{"compound": "amorphous As32Te42Se26", "method": "r2SCAN+rVV10", "remark": "a learned potential made the glass", "vibrational entropy at 300 K [k_B per atom]": 5.56, "phonon zero-point energy [meV per atom]": 21.8}
{"compound": "amorphous (SnO2)0.7(GeO2)0.3", "method": "r2SCAN+rVV10", "remark": "a learned potential made the glass", "vibrational entropy at 300 K [k_B per atom]": 2.32, "phonon zero-point energy [meV per atom]": 72.0}
{"compound": "amorphous Si11B26C54N9 (at.%, density 2.165 g/cm³)", "method": "r2SCAN+rVV10", "remark": "a learned potential made the glass", "vibrational entropy at 300 K [k_B per atom]": 0.980, "phonon zero-point energy [meV per atom]": 134}
{"compound": "amorphous Si95Ba5 oxide", "method": "r2SCAN+rVV10", "remark": "a learned potential made the glass", "vibrational entropy at 300 K [k_B per atom]": 1.74, "phonon zero-point energy [meV per atom]": 103}
{"compound": "amorphous (SiO2)0.742(Al2O3)0.124(CaO)0.135", "method": "r2SCAN+rVV10", "remark": "a learned potential made the glass; the cells have voids", "vibrational entropy at 300 K [k_B per atom]": 1.79, "phonon zero-point energy [meV per atom]": 97.7}
{"compound": "amorphous Si5C84H11 (at.%, density 2.723 g/cm³)", "method": "r2SCAN+rVV10", "remark": "a learned potential made the glass", "vibrational entropy at 300 K [k_B per atom]": 0.597, "phonon zero-point energy [meV per atom]": 177}
{"compound": "amorphous (SnO2)0.537(In2O3)0.22(WO3)0.244", "method": "r2SCAN+rVV10", "remark": "a learned potential made the glass", "vibrational entropy at 300 K [k_B per atom]": 2.51, "phonon zero-point energy [meV per atom]": 68.3}
{"compound": "amorphous Ga8Ge26Te66", "method": "r2SCAN+rVV10", "remark": "a learned potential made the glass", "vibrational entropy at 300 K [k_B per atom]": 5.58, "phonon zero-point energy [meV per atom]": 20.8}
{"compound": "amorphous (ZrO2)0.54(SiO2)0.35(HfO2)0.11", "method": "r2SCAN+rVV10", "remark": "a learned potential made the glass", "vibrational entropy at 300 K [k_B per atom]": 2.08, "phonon zero-point energy [meV per atom]": 80.7}
{"compound": "amorphous Ni56Ta28P16", "method": "r2SCAN meta-GGA", "remark": "a learned potential made the glass", "vibrational entropy at 300 K [k_B per atom]": 3.79, "phonon zero-point energy [meV per atom]": 36.2}
{"compound": "amorphous Si58C19H16O7 at 2.481 g/cm³", "method": "r2SCAN+rVV10", "remark": "a learned potential made the glass", "vibrational entropy at 300 K [k_B per atom]": 1.61, "phonon zero-point energy [meV per atom]": 111}
{"compound": "amorphous (Al2O3)0.562(SiO2)0.438", "method": "r2SCAN+rVV10", "remark": "a learned potential made the glass", "vibrational entropy at 300 K [k_B per atom]": 1.60, "phonon zero-point energy [meV per atom]": 95.3}